First-principles data

At the DFT (r2SCAN) level, BaPtH₄ in #71 (at 300 kelvin) shows an a-axis phonon thermal conductivity κph of 4.1 W/m·K, a lattice thermal conductivity κl in the b direction of 5.4 W/m·K and a lattice thermal conductivity along the c axis of 5.1 W/m·K.

According to DFT (r2SCAN), strontium lutetium oxide (SrLu₂O₄) in #63 (at 600 kelvin) has an a-axis phonon thermal conductivity κph of 5.7 W/m·K, a lattice thermal conductivity κl in the b direction of 3.8 W/m·K and a lattice thermal conductivity along the c axis of 3.1 W/m·K.

According to DFT (r2SCAN), Ag2GaAlO4 in P-3m1 (at 300 K) has an a-axis phonon thermal conductivity κph of 28 W/m·K, a lattice thermal conductivity κl in the b direction of 28 W/m·K and a lattice thermal conductivity along the c axis of 26 W/m·K.

According to DFT (r2SCAN), Cu₃Nb₂O₈ in #2 (at 600 kelvin) has a lattice component of thermal conductivity (κl) of 2.0 W/m·K, a κL (isotopically pure) of 2.0 W/m·K, a lattice thermal conductivity at a grain size of 100 nm of 1.8 W/m·K, a lattice component of thermal diffusivity of 0.68 mm²/s, a ρc_v of 2.90 MJ/(m³ K) and a heat-capacity-weighted mean anharmonic linewidth relative to frequency (%) of 7.5.

At the r2SCAN+rVV10 level, downeyite (selenium(IV) oxide) (at 300 kelvin) shows an a-axis phonon thermal conductivity κph of 1.5 W/m·K, a lattice thermal conductivity κl in the b direction of 1.5 W/m·K and a lattice thermal conductivity along the c axis of 4.4 W/m·K.

According to r2SCAN+rVV10, DySI in #59 (at 600 kelvin) has an a-axis phonon thermal conductivity κph of 1.5 W/m·K.

At the DFT (r2SCAN) level, ScGaO₃ in #185 (at 300 kelvin) shows a lattice component of thermal conductivity (κl) of 13 W/m·K, a κL (isotopically pure) of 13 W/m·K, a lattice thermal conductivity at a grain size of 100 nm of 7.5 W/m·K, a lattice component of thermal diffusivity of 4.5 mm²/s, a ρc_v of 2.86 MJ/(m³ K) and a heat-capacity-weighted mean anharmonic linewidth relative to frequency (%) of 1.7.

According to r2SCAN+rVV10, NdPdBi in #216 (at 600 kelvin) has a lattice component of thermal conductivity (κl) of 2.5 W/m·K, a κL (isotopically pure) of 2.5 W/m·K, a lattice thermal conductivity at a grain size of 100 nm of 1.8 W/m·K, a lattice component of thermal diffusivity of 1.6 mm²/s, a ρc_v of 1.58 MJ/(m³ K) and a heat-capacity-weighted mean anharmonic linewidth relative to frequency (%) of 2.1.

According to DFT (r2SCAN), Bi2In4S9 in P-3c1 (at 300 K) has a lattice component of thermal conductivity (κl) of 1.7 W/m·K, a κL (isotopically pure) of 1.7 W/m·K, a lattice thermal conductivity at a grain size of 100 nm of 1.2 W/m·K, a lattice component of thermal diffusivity of 1.0 mm²/s, a ρc_v of 1.61 MJ/(m³ K) and a heat-capacity-weighted mean anharmonic linewidth relative to frequency (%) of 4.2.

At the r2SCAN+U level, Ba₂MnO₄ in #139 (at 600 kelvin) shows a lattice component of thermal conductivity (κl) of 3.0 W/m·K, a κL (isotopically pure) of 3.0 W/m·K, a lattice thermal conductivity at a grain size of 100 nm of 2.6 W/m·K, a lattice component of thermal diffusivity of 1.1 mm²/s, a ρc_v of 2.70 MJ/(m³ K) and a heat-capacity-weighted mean anharmonic linewidth relative to frequency (%) of 7.3.

At the r2SCAN+rVV10 level, AgIn₂AsTe₂ in #119 (at 300 kelvin) shows an a-axis phonon thermal conductivity κph of 2.4 W/m·K, a lattice thermal conductivity κl in the b direction of 2.4 W/m·K and a lattice thermal conductivity along the c axis of 1.3 W/m·K.

According to DFT (r2SCAN), BaCa₄Co₂N₄ in #130 (at 600 kelvin) has an a-axis phonon thermal conductivity κph of 1.8 W/m·K, a lattice thermal conductivity κl in the b direction of 1.8 W/m·K and a lattice thermal conductivity along the c axis of 2.9 W/m·K.

According to DFT (r2SCAN), Cu3ZnCr8Se16 in R3m (at 600 K) (remark: metallic, and in good metals electrons carry most of the heat; the lattice part leaves out scattering by electrons, so may be too high) has a lattice component of thermal conductivity (κl) of 4.9 W/m·K, a κL (isotopically pure) of 4.9 W/m·K, a lattice thermal conductivity at a grain size of 100 nm of 3.2 W/m·K, a lattice component of thermal diffusivity of 2.4 mm²/s, a ρc_v of 2.02 MJ/(m³ K) and a heat-capacity-weighted mean anharmonic linewidth relative to frequency (%) of 1.7.

According to DFT (r2SCAN), SrEr₂O₄ in #62 (at 300 kelvin) has an a-axis phonon thermal conductivity κph of 3.6 W/m·K, a lattice thermal conductivity κl in the b direction of 9.3 W/m·K and a lattice thermal conductivity along the c axis of 3.5 W/m·K.

At the r2SCAN+rVV10 level, HgCd3Te4 in I-42m (at 300 K) shows a lattice component of thermal conductivity (κl) of 1.2 W/m·K, a κL (isotopically pure) of 1.2 W/m·K, a lattice thermal conductivity at a grain size of 100 nm of 0.80 W/m·K, a lattice component of thermal diffusivity of 1.1 mm²/s, a ρc_v of 1.17 MJ/(m³ K) and a heat-capacity-weighted mean anharmonic linewidth relative to frequency (%) of 4.3.

According to DFT (r2SCAN), Na₂Ba₂B₁₀O₁₇(OH)₂ in #5 (at 300 kelvin) has a lattice component of thermal conductivity (κl) of 2.3 W/m·K, a κL (isotopically pure) of 2.3 W/m·K, a lattice thermal conductivity at a grain size of 100 nm of 1.8 W/m·K, a lattice component of thermal diffusivity of 1.0 mm²/s, a ρc_v of 2.19 MJ/(m³ K) and a heat-capacity-weighted mean anharmonic linewidth relative to frequency (%) of 2.6.